First-principles data

| formula | symmetry | functional | remark | result |
|---|---|---|---|---|
| Nd2Ge2O7 | P2_1/c | DFT (r2SCAN) | - | cell volume V (44 atoms) 583.0 Å³ |
| PtSnO4(CO2) | Pmn2_1 | r²SCAN+rVV10 | - | conventional cell volume 861.1 Å³; number of formula units Z 8 |
| MnBi2O6 | P-31m | PET-OMat-S (machine-learned potential) | not the ground state | unit cell volume 125.9 Å³; number of atoms in the cell 9; volume per atom 13.99 Å³ |
| SnCSi2O8 | C2 | CHGNet 0.3.0 (machine-learned potential) | - | conventional cell volume 308.0 Å³; number of formula units Z 2 |
| Ba2Sr2Pd | P4/mmm | PET-OMat-S (machine-learned potential) | - | unit-cell volume 246.0 Å³; number of formula units Z 1; volume per atom 49.20 Å³ |
| YPd5Al4 | P4/mmm | hybrid DFT (HSE06) | - | volume of the conventional unit cell (Z = 1) 154.8 Å³ |
| C15 ZrMo2 | Fd-3m | DFT-PBE | - | volume of the conventional unit cell 441.5 Å³; number of formula units Z 8 |
| MgCdZn3O5 | Pna21 | hybrid DFT (HSE06) | - | volume of the unit cell 506.4 Å³; number of formula units Z 4 |
| Na2ZnTiO4 | C2 | DFT (r2SCAN) | - | cell volume 665.8 Å³; number of atoms in the cell 48 |
| Zr3WN6 | Ia-3 | DFT (r2SCAN) | - | cell volume 998.4 Å³; number of formula units Z 8; volume per atom 12.48 Å³ |
| alpha-quartz GeO2 | - | rigid-ion Morse (force field) | - | unit-cell volume (9 atoms) 149.6 Å³ |
| Rb2LiNbSe4 | Fddd | r²SCAN+rVV10 | - | cell volume 2019 Å³; number of formula units Z 8 |
| Mg3La3Ir2Au | P-62m | PET-OMAD-S (machine-learned potential) | - | volume of the unit cell 202.7 Å³; number of formula units Z 1; volume per atom 22.52 Å³ |
| Li2NbBiO6 | R-3 | MACE-MPA-0 (machine-learned potential) | - | unit cell volume (hexagonal axes) 357.0 Å³; number of atoms in the cell 30 |
| PtCoAl2 | Fm-3m | DFT (r2SCAN) | - | volume of the conventional unit cell (Z = 4) 211.2 Å³; volume per atom 13.20 Å³ |
| half-Heusler ScPdSb | F-43m | DFT-PBEsol | - | unit-cell volume (12 atoms) 249.1 Å³; volume per atom 20.76 Å³ |
| Ca4Rh2NiPdZn2 | Cm | DFT (r2SCAN) | - | unit cell volume 401.1 Å³; number of formula units Z 2; volume per atom 20.06 Å³ |
| LaTi2Ge4 | I4/mmm | PET-OMat-S (machine-learned potential) | - | unit-cell volume 262.5 Å³; number of atoms in the cell 14 |
| Ni2Pa3B2N3 | I4/mmm | DFT (r2SCAN) | - | volume of the unit cell 247.4 Å³; number of atoms in the cell 20 |
| HfMoV4 | F-43m | DFT-PBEsol | - | volume of the conventional unit cell 353.2 Å³; number of atoms in the cell 24; volume per atom 14.71 Å³ |
| Sc11Mn3Os | Fm-3m | DFT-PBE | - | conventional cell volume 2458 Å³; number of formula units Z 8; volume per atom 20.48 Å³ |
| NbSn3Se6Te2 | P3m1 | optPBE-vdW | - | cell volume V (12 atoms) 330.3 Å³ |
| antifluorite Rb2S | Fm-3m | vdW-DF2 | - | unit-cell volume 493.1 Å³; number of atoms in the cell 12 |
| WSiSe4 | Pca21 | r²SCAN+rVV10 | - | cell volume (Z = 4) 639.8 Å³ |
| MgWO4 | I41/a | hybrid DFT (HSE06) | - | cell volume V (24 atoms) 263.4 Å³ |
| C5RuSe5 | C2/c | r²SCAN+rVV10 | - | unit cell volume (44 atoms) 1116 Å³ |
| BaPd2Ga | R-3m | BEEF-vdW | - | unit cell volume (hexagonal axes) 294.6 Å³; number of atoms in the cell 12; volume per atom 24.55 Å³ |
| ordered Ga0.75Al0.25P0.75Sb0.25 | Pmm2 | DFT (r2SCAN) | - | unit cell volume (8 atoms) 177.9 Å³; volume per atom 22.23 Å³ |
| YZnIn | Imma | DFT-PBE | - | unit cell volume 270.6 Å³; number of atoms in the cell 12 |
| Fe3CoAl4 | P4/mmm | DFT (r2SCAN) | - | volume of the unit cell (8 atoms) 97.84 Å³ |
| Fe3Co4Si | I4/mmm | hybrid DFT (HSE06) | - | unit cell volume 183.4 Å³; number of formula units Z 2 |
| AuCuPtSn | F-43m | DFT-PBE | - | cell volume 270.9 Å³; number of atoms in the cell 16 |